Cs2NpPu2S6 in C2/m | r2SCAN+rVV10 | average Bader volume of Cs 38.0 Å^3 | average Bader volume of Np 19.5 Å^3 | average Bader volume of Pu 20.6 Å^3 | average Bader volume of S 32.9 Å^3
Ni5PdTe8 in F-43m | DFT (r2SCAN) | average Bader volume of Ni 13.3 Å^3 | average Bader volume of Pd 23.2 Å^3 | average Bader volume of Te 27.9 Å^3
MgNi2In2 in P-3m1 | DFT (r2SCAN) | average Bader volume of Mg 6.0 Å^3 | average Bader volume of Ni 17.9 Å^3 | average Bader volume of In 21.7 Å^3
Cu₃ZnCr₄O₁₂ in Im3̄ | r2SCAN+U | average Bader volume of Cu 8.7 Å^3 | average Bader volume of Zn 9.9 Å^3 | average Bader volume of Cr 6.9 Å^3 | average Bader volume of O 10.2 Å^3
Nb₁₃Pd₃ in Amm2 | DFT (r2SCAN) | average Bader volume of Nb 16.9 Å^3 | average Bader volume of Pd 19.9 Å^3
Mg₂Rh₅SnB₂ in P4/mbm | DFT (r2SCAN) | average Bader volume of Mg 5.5 Å^3 | average Bader volume of Rh 18.6 Å^3 | average Bader volume of Sn 15.5 Å^3 | average Bader volume of B 7.5 Å^3
MnNi₄Zn₇ in P1̄ | DFT (r2SCAN) | average Bader volume of Mn 11.9 Å^3 | average Bader volume of Ni 12.7 Å^3 | average Bader volume of Zn 12.3 Å^3
sarcopside-type Ni₃(PO₄)₂ | r2SCAN+U | average Bader volume of Ni 9.2 Å^3 | average Bader volume of P 2.8 Å^3 | average Bader volume of O 13.2 Å^3